Calculated properties

Task: estimate the PBEsol+DMFT result for ScFeGe (space group I4/mmm, #139).
Answer: electronic specific heat coefficient 4.977 mJ/(mol K²)

Q: What does PBEsol+DMFT give for Mo3Co4Sn2 (space group P-3m1) (+3.38% shear strain between [1-100] and [0001])?
A: The electronic specific heat coefficient is 99.81 mJ/(mol K²).

Task: estimate the PBEsol+DMFT result for Ba2Rh2Zn (space group R-3m, #166).
Answer: electronic specific heat coefficient 9.255 mJ/(mol K²)

Task: estimate the PBEsol+DMFT result for Sc2TiNbO7 (space group Cm, #8).
Answer: electronic specific heat coefficient 9.14 mJ/(mol K²)